Calculated properties

(11-20) 4H-gallium monoarsenide surface (P63mc) by r2SCAN -> surface energy σ 0.67 J m⁻² [experiment: GaAs (F-43m): surface energy 0.76 J/m² (single crystal, (110) face, double cantilever beam)]
Ag2Mg2SiO5 (Ibam) by r2SCAN -> ρ 4.72 g/cm³, decomposition energy ΔE_d (compound minus competing phases) 50 meV/atom, E_coh per atom 4.95 eV atom⁻¹
Al0.1875Ga0.8125As0.6875Sb0.3125/In0.4375Ga0.5625As0.5Sb0.5 heterojunction on InP(001) by HSE06 + SOC -> conduction band offset E_c(In0.4375Ga0.5625As0.5Sb0.5) − E_c(Al0.1875Ga0.8125As0.6875Sb0.3125) -0.193 eV, valence band offset E_v(Al0.1875Ga0.8125As0.6875Sb0.3125) − E_v(In0.4375Ga0.5625As0.5Sb0.5) -0.292 eV, theoretical energy gap of Al0.1875Ga0.8125As0.6875Sb0.3125 0.905 eV, theoretical energy gap of In0.4375Ga0.5625As0.5Sb0.5 0.420 eV
Ti2MnRh2AuGa2 (P-4m2) by HSE12+SOC -> mean density of states in a window of roughly ±0.2 eV centred on E_F 0.242 states/eV per atom
lithium aluminum amide (P21/c), vacancy on the lithium sublattice (V_Li), chemical potentials set by the host's decomposition products by r2SCAN+rVV10 with HSE06 band edges (remark: further charges may be stable) -> formation energy with the Fermi level at midgap 2.37 eV
scandium(III) carbonate (I213) by r2SCAN -> ΔE_hull 0.0 meV/atom, E_coh per atom 6.29 eV atom⁻¹, ρ 2.63 g/cm³
C14H18N4O12Zn (P-1) by HSE06 -> theoretical electronic band gap 3.83 eV
Ca2Pt5Si2 (P4/mmm) by r2SCAN -> mean atoms-in-molecules (AIM) charge on Ca 1.41 e, mean atoms-in-molecules (AIM) charge on Pt -0.97 e, mean atoms-in-molecules (AIM) charge on Si 1.03 e
R-3m SmSI(0001)/P63mc BeO(10-10) junction by r2SCAN+rVV10 -> work of separation 0.25 J m⁻², shortest distance across the interface 3.40 Å, interfacial dipole shift -0.05 eV
In3GaO6 (R-3) by r2SCAN -> mean atoms-in-molecules (AIM) basin volume for In 12.2 Å^3, mean atoms-in-molecules (AIM) basin volume for Ga 7.0 Å^3, mean atoms-in-molecules (AIM) basin volume for O 13.1 Å^3
V2GaO6 (C2/m) by WC -> magnetic moment 0.11 μB/atom
InGaBi (I4mm) by r2SCAN+rVV10 -> In-5s N(E_F) per eV per In atom 0.13, In-5p N(E_F) per eV per In atom 0.29, Ga-4s N(E_F) per eV per Ga atom 0.11, Ga-4p N(E_F) per eV per Ga atom 0.29, Bi-6s N(E_F) per eV per Bi atom 0.045, Bi-6p N(E_F) per eV per Bi atom 0.55
Ni7As (Fm-3m) by r2SCAN -> real part of the dielectric constant at a wavelength of 633 nm -9.1, optical dielectric constant (imaginary part, 633 nm) 25
PdTaNbTe6 (Cm) by r2SCAN+rVV10 -> heat of formation -0.43 eV atom⁻¹
bismuth orthosilicate (I-43d), absolute temperature 600 K by r2SCAN -> cubic anharmonicity of the forces at classical thermal amplitudes as a percentage of the harmonic term 19, 100 × τ_4ph⁻¹/τ_total⁻¹ for heat-carrying modes 19, coherence contribution to lattice thermal conductivity in percent 38
LaRhPdSn2 (P21/m) by r2SCAN -> real part of the dielectric constant at a wavelength of 633 nm -1.8, optical dielectric constant (imaginary part, 633 nm) 9.9